DFT results

monoclinic S1 Se1 Y1 in P2₁/c
functional: r²SCAN
interband transition threshold: 1.11 eV
solar absorptance αs (opaque): 60 %
luminous transmittance of a 10 nm thick film: 39 %
width of the energy range where the principal components of Re ε differ in sign: 0.04 eV
average interband dielectric loss factor ε″ over the 800–2500 nm band: 6.0